Calculated properties

r2SCAN run on TbNiP (P63/mmc) finished: cell volume V (6 atoms) = 101.2 Å³, volume per atom = 16.87 Å³
PBEsol run on half-Heusler TiPtSn (F-43m) finished: cell volume V (12 atoms) = 233.5 Å³
PBEsol run on trigonal V₂TaN₃ (P-3m1, #164) finished: cell volume V = 55.15 Å³, number of atoms in the cell = 6, volume per atom = 9.192 Å³
PET-MAD-S 1.6 (machine-learned potential) run on beta-tin germanium (I4₁/amd, #141) finished: cell volume V (4 atoms) = 74.84 Å³, volume per atom = 18.71 Å³
r2SCAN run on hexagonal GaTi₂ (P6₃/mmc, #194) finished: cell volume V = 96.66 Å³, number of atoms in the cell = 6
Stillinger-Weber (force field) run on tetragonal Zn₂SSe (P-4m2, #115) finished: cell volume V = 85.90 Å³, number of formula units Z = 1
r2SCAN run on Ta2IrAl3 (Pm) finished: cell volume V = 366.0 Å³, number of atoms in the cell = 24
r2SCAN run on rhombohedral ZnNaSeH (R-3m, #166) finished: cell volume V (hexagonal axes) = 438.1 Å³, number of formula units Z = 6
PET-OMat-S (machine-learned potential) run on tetragonal NiRu₃ (P4/mmm, #123) finished: cell volume V (4 atoms) = 52.48 Å³
rigid-ion Morse (force field) run on trigonal Zn₅CoO₆ (P3m1, #156) finished: cell volume V (Z = 1) = 140.2 Å³, volume per atom = 11.68 Å³
HISS run on monoclinic SnAg₂Y₂ (P2/m, #10) finished: cell volume V = 119.5 Å³, number of formula units Z = 1
CHGNet 0.3.0 (machine-learned potential) run on orthorhombic TiZr₂HfO₈ (Amm2, #38) finished: cell volume V = 270.8 Å³, number of atoms in the cell = 24
r2SCAN run on Ag2ZnSiS2Te2 (Fmm2) finished: cell volume V = 805.4 Å³, number of formula units Z = 4
r2SCAN run on cubic diiron arsenide (Fe₂As) (F-43m, #216) finished: cell volume V (12 atoms) = 171.4 Å³
PET-OMat-S (machine-learned potential) run on Sr2CrVO6 (Fm-3m) finished: cell volume V = 474.8 Å³, number of formula units Z = 4, volume per atom = 11.87 Å³
r2SCAN run on Sc3Pb (Pm-3m) finished: cell volume V = 94.56 Å³, number of atoms in the cell = 4
r2SCAN run on Nb11W (Immm) finished: cell volume V = 427.4 Å³, number of atoms in the cell = 24, volume per atom = 17.81 Å³
LAK run on Cr3Ir (Pm-3n) finished: cell volume V = 111.4 Å³, number of atoms in the cell = 8
PBEsol run on tetragonal Al₃Rh₂Mn (P4/mmm, #123) finished: cell volume V (Z = 1) = 77.22 Å³, volume per atom = 12.87 Å³
PET-OMat-S+D3(BJ) (machine-learned potential) run on tetragonal Al₂CuAgS₄ (I-42m, #121) finished: cell volume V = 309.2 Å³, number of atoms in the cell = 16, volume per atom = 19.32 Å³
r2SCAN run on tetragonal Ga₃Ag₄MgCa₂ (P-4m2, #115) finished: cell volume V (10 atoms) = 210.4 Å³, volume per atom = 21.04 Å³
r2SCAN run on pyrochlore lead titanium oxide finished: cell volume V (80 atoms) = 1077 Å³
PET-OMat-S (machine-learned potential) run on tetragonal InZnZr₂ (I4/mmm, #139) finished: cell volume V = 163.6 Å³, number of atoms in the cell = 8
r2SCAN run on hexagonal Rb₃IF₈ (P6₃mc, #186) finished: cell volume V = 434.2 Å³, number of formula units Z = 2
rev-vdW-DF2 run on HgZn4S5 (I-4m2) finished: cell volume V = 425.1 Å³, number of atoms in the cell = 20
r²SCAN+D3(BJ) run on monoclinic Se₂S (C2, #5) finished: cell volume V (6 atoms) = 157.8 Å³
r2SCAN run on orthorhombic Ti₂HoKO₆ (Pbcm, #57) finished: cell volume V (Z = 4) = 460.4 Å³
LDA run on trigonal MoV₂ (P-3m1, #164) finished: cell volume V (Z = 1) = 40.06 Å³, volume per atom = 13.35 Å³
LDA run on tetragonal Al₄InN₅ (I-4, #82) finished: cell volume V (20 atoms) = 221.7 Å³
r2SCAN run on hexagonal OsW₇C₈ (P-6m2, #187) finished: cell volume V = 165.3 Å³, number of formula units Z = 1
optB86b-vdW run on vysotskite (palladium(II) sulfide) (P4₂/m, #84) finished: cell volume V (Z = 8) = 277.6 Å³, volume per atom = 17.35 Å³
r²SCAN+rVV10 run on BaZn3Sb3 (P63/m) finished: cell volume V = 428.4 Å³, number of atoms in the cell = 14, volume per atom = 30.60 Å³